First-principles data

Calculations on Fm-3m Cu(100) on I4/mmm SnF4(001) with r²SCAN+rVV10 (remark: this method failed a lab check: work of separation) yield a separation work of 0.605 J m-2.
Calculations on an Al(111)/CrB-type TaB(111) stack with r²SCAN+rVV10 yield an ideal work of separation (W_sep) of 3.18 J m-2, an adhesion work (no more than twice the surface energy of the metal) of 2.06 J m-2, a contact angle of 0 ° and an interfacial distance of 1.88 Å.
With r²SCAN+rVV10, we obtain for palmierite-type Ba3V2O8(01-12)/orthorhombic SrHfO3(001) a separation work of 1.41 J m-2, a d_min (film–substrate) of 1.77 Å and an interface dipole (ID) of -0.989 eV.
Calculations on pyroxene-type BiGaO3(001)/orthorhombic BaSiN2(010) with r²SCAN+rVV10 yield a separation work of 0.48 J m-2, a d_min (film–substrate) of 2.75 Å and an interface dipole (ID) of 2.17 eV.
With r²SCAN+rVV10, we obtain for cubic CaS(100)/cubic AlP(110) a separation work of 0.41 J m-2, a d_min (film–substrate) of 2.39 Å and an interface dipole (ID) of -1.30 eV.
Calculations on TaN(10-10) (P-6m2)/high-temperature BaSiO3(001) with r²SCAN+rVV10 (remark: this method failed a lab check: work of separation) yield a separation work of 0.93 J m-2.
Calculations on Pm-3m MgAu(111) on P4/nmm PrSF(001) with r²SCAN+rVV10 (remark: this method failed a lab check: work of separation) yield a separation work of 0.953 J m-2.
With r²SCAN+rVV10, we obtain for rhombohedral AlF3(10-14)/tetragonal CuInSe2(110) a separation work of 0.58 J m-2, a d_min (film–substrate) of 2.23 Å and an interface dipole (ID) of 1.38 eV.
Calculations on orthorhombic PdSi(101)/face-centered cubic Au(111) with r²SCAN+rVV10 yield a separation work of 2.24 J m-2, a d_min (film–substrate) of 2.49 Å and a work function of PdSi minus that of Au of -0.359 eV.
With r²SCAN+rVV10, we obtain for face-centered cubic Au(100)/orthorhombic BaSiN2(010), fit 2 (remark: this method failed a lab check: work of separation) a separation work of 0.904 J m-2.
Calculations on hexagonal WN(10-10)/trigonal La2O3(0001) with r²SCAN+rVV10 (remark: this method failed a lab check: work of separation) yield a separation work of 1.05 J m-2.
Calculations on Im-3m W(111) on Fd-3m Pd13Te3(111) with r²SCAN+rVV10 yield a separation work of 5.09 J m-2, a d_min (film–substrate) of 2.64 Å and a work function of W minus that of Pd13Te3 of -0.42 eV.
Calculations on a Pd(111)/rock salt-type SrO(001) stack with r²SCAN+rVV10 (remark: this method failed a lab check: a work of adhesion's change between two substrates) yield an ideal work of separation (W_sep) of 1.13 J m-2, an adhesion work (no more than twice the surface energy of the metal) of 1.13 J m-2 and a contact angle of 114 °.
Calculations on R-3m Ge4As2Te7(0001) on Fm-3m ZrO2(111) with r²SCAN+rVV10 yield a separation work of 0.32 J m-2 and a d_min (film–substrate) of 3.23 Å.
Calculations on orthorhombic NiSi(001)/trigonal Nd2O2S(0001) with r²SCAN+rVV10 (remark: this method failed a lab check: work of separation) yield a separation work of 1.57 J m-2.
With r²SCAN+rVV10, we obtain for tetragonal NbTe4(100)/tetragonal Zr3GeO8(101) (remark: this method failed a lab check: work of separation) a separation work of 0.44 J m-2.
Calculations on hexagonal Ti(0001)/cubic Yb(111) with r²SCAN+rVV10 yield a separation work of 2.52 J m-2 and a d_min (film–substrate) of 2.93 Å.
Calculations on hexagonal AlN(11-20)/rhombohedral Sb2Te3(0001) with r²SCAN+rVV10 yield a separation work of 0.467 J m-2, a d_min (film–substrate) of 2.87 Å and an interface dipole (ID) of 0.447 eV.
Calculations on Fm-3m InTe(111) on Pm-3m ScAl3(111) with r²SCAN+rVV10 yield a separation work of 1.20 J m-2, a d_min (film–substrate) of 2.78 Å and a work function of InTe minus that of ScAl3 of -0.21 eV.
With r²SCAN+rVV10, we obtain for trigonal Sm2O2S(0001)/hexagonal WSe2(0001) a separation work of 0.359 J m-2, a d_min (film–substrate) of 3.07 Å and an interface dipole (ID) of -0.0412 eV.
With r²SCAN+rVV10, we obtain for cubic Co2MnSi(111)/cubic LaSn3(111) a separation work of 2.96 J m-2, a d_min (film–substrate) of 2.47 Å and a work function of Co2MnSi minus that of LaSn3 of 0.150 eV.
With r²SCAN+rVV10, we obtain for an AgMg(110)/Co2Si-type Ni2Si(101) stack an ideal work of separation (W_sep) of 2.51 J m-2, an adhesion work (no more than twice the surface energy of the metal) of 2.18 J m-2, a contact angle of 0 ° and an interfacial distance of 1.88 Å.
With r²SCAN+rVV10, we obtain for rhombohedral Ba2NF(0001)/rhombohedral Bi2Te3(0001) a separation work of 0.42 J m-2 and a d_min (film–substrate) of 3.20 Å.
With r²SCAN+rVV10, we obtain for cubic CdF2(110)/cubic ZnSe(110) a separation work of 1.16 J m-2, a d_min (film–substrate) of 1.97 Å and an interface dipole (ID) of -0.528 eV.
With r²SCAN+rVV10, we obtain for a CuPd(110)/scheelite-type LiYF4(112) stack (remark: this method failed a lab check: a work of adhesion's change between two substrates) an ideal work of separation (W_sep) of 0.53 J m-2, an adhesion work (no more than twice the surface energy of the metal) of 0.53 J m-2 and a contact angle of 137 °.
Calculations on tetragonal Sn(101)/orthorhombic CrB(010), fit 3 with r²SCAN+rVV10 yield a separation work of 3.07 J m-2, a d_min (film–substrate) of 2.59 Å and a work function of Sn minus that of CrB of 0.201 eV.
With r²SCAN+rVV10, we obtain for Fm-3m SrCl2(110) on I4/mcm SrS2(112) a separation work of 0.610 J m-2, a d_min (film–substrate) of 2.87 Å and an interface dipole (ID) of -0.515 eV.
With r²SCAN+rVV10, we obtain for face-centered cubic Pt(100)/cubic MgSe(100) (remark: this method failed a lab check: work of separation) a separation work of 1.77 J m-2.
With r²SCAN+rVV10, we obtain for Fm-3m DyH2(110) on Fd-3m Lu2Ti2O7(110) (remark: this method failed a lab check: work of separation) a separation work of 1.92 J m-2.
Calculations on hexagonal Si3N4(10-10)/trigonal SrMg2Sb2(10-11) with r²SCAN+rVV10 yield a separation work of 1.81 J m-2, a d_min (film–substrate) of 2.02 Å and an interface dipole (ID) of 1.29 eV.
With r²SCAN+rVV10, we obtain for a CuAu(101)/A-type sesquioxide-type La2O3(0001) stack (remark: this method failed a lab check: a work of adhesion's change between two substrates) an ideal work of separation (W_sep) of 0.94 J m-2, an adhesion work (no more than twice the surface energy of the metal) of 0.94 J m-2 and a contact angle of 110 °.
Calculations on cubic CoSi(111)/trigonal La2O2S(0001) with r²SCAN+rVV10 (remark: this method failed a lab check: work of separation) yield a separation work of 1.28 J m-2.